titanium niobium oxide TiNb2O5 (P-1) | r²SCAN+U | density ρ 5.54 g/cm3
calcium indium nitride Ca4In2N (I4_1/amd) | r²SCAN | density ρ 3.86 g/cm3 | decomposition energy ΔE_d (compound minus competing phases) -36 meV/atom | cohesive energy per atom 3.36 eV per atom | Fermi-level density of states 0.28 per eV per atom; vs measured: Ca4In2N (tetragonal): density 3.82 g/cm³ (X-ray density from lattice parameters)
radium gallium silicide RaGaSi5 (Pnma) | r²SCAN | density ρ 4.85 g/cm3 | decomposition energy ΔE_d (compound minus competing phases) 50 meV/atom | cohesive energy per atom 4.09 eV per atom | Fermi-level density of states 0.13 per eV per atom
amorphous Si0.95Sr0.05O1.95 | r²SCAN+rVV10 (remark: a learned potential made the glass) | density ρ 2.408 g/cm3 | Young's modulus 70.958 GPa | cation coordination number (mean) 4.098 | average bond length 1.692 angstrom | formation energy E_f -2.979 eV per atom
intermetallic Zn9GaAl2 (P4/mmm) | r²SCAN (remark: elastically unstable) | density ρ 6.60 g/cm3
cubic Laves phase Ni2Zr | r²SCAN | density ρ 8.381 g/cm3 | avg. NN distance r_NN 2.586 angstrom | a 6.915 angstrom | mean Ni-site bond distance (CN = 6) 2.445 angstrom; vs measured: a = 6.902 Å (C15, X-ray diffraction)
intermetallic CoRu3 (P-3m1) | r²SCAN | density ρ 11.61 g/cm3 | decomposition energy ΔE_d (compound minus competing phases) 82 meV/atom | cohesive energy per atom 5.82 eV per atom | Fermi-level density of states 0.82 per eV per atom
amorphous Ge40In17Te43 | r²SCAN+rVV10 (remark: a learned potential made the glass) | density ρ 5.75 g/cm3
AsO7PZn2 (Cm) | r²SCAN | density ρ 4.60 g/cm3
amorphous Zn0.5Ga0.23Sn0.15W0.12O1.5 | r²SCAN+rVV10 (remark: a learned potential made the glass) | density ρ 6.032 g/cm3 | Young's modulus 95.412 GPa | cation coordination number (mean) 4.744 | average bond length 1.968 angstrom | formation energy E_f -1.838 eV per atom
amorphous Hf50Y33Zr17 oxynitride with 22% N | r²SCAN+rVV10 (remark: a learned potential made the glass) | density ρ 7.60 g/cm3
zinc gold oxide Zn2AuO3 (C2/m) | r²SCAN | density ρ 8.24 g/cm3 | cohesive energy per atom 3.58 eV per atom